Simulation summary

At the r²SCAN level, NpPuO6 (P-1) shows a magnetic moment of 1.00 μB per formula unit.